First-principles data

HSE06 gives interstitial oxygen in rhombohedral BaTiO3 in R3m, no. 160 a (1+/0) thermodynamic transition level above the valence band edge of 0.91 eV, a (1+/0) thermodynamic transition level below the conduction band edge of 3.29 eV, a (0/2-) thermodynamic transition level above the valence band edge of 2.93 eV and a (0/2-) thermodynamic transition level below the conduction band edge of 1.28 eV. PBEsol+D3(BJ) gives Ba2CaSiO in C2/m, no. 12 (remark: doubtful: it includes the strain energy of another functional's geometry) a formation energy of -1.48 eV atom⁻¹. PBEsol+D3 predicts that ZnO in F-43m (+2.25% shear strain between [110] and [001]) has an elastic strain energy of 0.866 meV atom⁻¹ and a shear stress of 1.053 GPa. r2SCAN+U+rVV10 predicts that Na6FeBr2Cl6 in Fm-3m, no. 225 has an atomic volume of 23.9 Å³/atom. r²SCAN predicts that Sc4GaC2Bi in P-6m2, no. 187 has a bismuth electric field gradient (Vzz) of -82.1 ×10²¹ V/m², an EFG asymmetry parameter η at the Bi site of 0.00, an absolute value of eQV_zz/h at the bismuth nucleus of 838 MHz and a maximum bismuth nuclear quadrupole resonance (NQR) frequency of 140 MHz. GGA-PBEsol predicts that Pd2AuIn4 in C2/m, no. 12 (+4.5% shear strain between [010] and [001]) (remark: doubtful: the k-mesh, or the interpolation on it, may be too coarse; without LO-TO splitting) has a highest optical phonon frequency at Γ of 173 cm⁻¹. r²SCAN gives cubic inverse perovskite Ca3SiO a calcium electric field gradient (Vzz) of -3.89 ×10²¹ V/m², an EFG asymmetry parameter η at the Ca site of 0.00, an absolute value of eQV_zz/h at the calcium nucleus of 3.84 MHz, a maximum calcium nuclear quadrupole resonance (NQR) frequency of 0.822 MHz, a silicon electric field gradient (Vzz) of 0.00 ×10²¹ V/m² and an oxygen electric field gradient (Vzz) of 0.00 ×10²¹ V/m². r²SCAN predicts that Gd2ReC2 in Pnma, no. 62 has a rhenium electric field gradient (Vzz) of -44.0 ×10²¹ V/m², an EFG asymmetry parameter η at the Re site of 0.81, an absolute value of eQV_zz/h at the rhenium nucleus of 2066 MHz and a maximum rhenium nuclear quadrupole resonance (NQR) frequency of 564 MHz. GGA-PBEsol gives ordered Sc0.25Ga0.25Al0.5N in P-42m, no. 111 (+1% biaxial strain in the (001) plane) a lowest optical-branch frequency at the BZ center (negative for an imaginary mode) of 204.7 cm⁻¹, an average lattice thermal conductivity at 300 K of 63.02 W/mK, a 300 K lattice thermal conductivity (LTC) transverse to the c axis of 63.88 W/mK, a c-axis component of the lattice thermal conductivity tensor at 300 K of 61.29 W/mK and a Tr(κL)/3 at 300 K with zero isotopic mass variance of 64.47 W/mK. r2SCAN+U predicts that MgV4O8 in C2, no. 5 has a C44 of 70.6 GPa, a C55 of 63.6 GPa, a C66 of 87.6 GPa, a C15 of -7.3 GPa, a C25 of -3.5 GPa and a C35 of -10.4 GPa. r2SCAN+rVV10 gives Sb3Se4 in C2/m, no. 12 an unscreened Drude plasma frequency ħω_p of 2.67 eV, a lowest of the three principal unscreened plasma energies of 1.36 eV, a lowest plasmon excitation energy of 17.31 eV, a solar-weighted absorptance of an optically thick sample of 48 %, a light transmittance τv of a 10 nm layer of 18 % and a spectral width of the indefinite-permittivity range of 0.08 eV. r2SCAN with HSE06 band edges predicts that the tin vacancy in Ag2ZnSnS4 in I-42m, no. 121 (in the growth that favours it most) (remark: further charges may be stable) has a defect formation energy of the +2 charge state for EF at the valence band edge of 1.31 eV, a defect formation energy of the +1 charge state for EF at the valence band edge of 2.35 eV, a defect formation energy of the 0 charge state for EF at the valence band edge of 2.62 eV, a defect formation energy of the -1 charge state for EF at the valence band edge of 3.14 eV and a defect formation energy of the -2 charge state for EF at the valence band edge of 4.23 eV.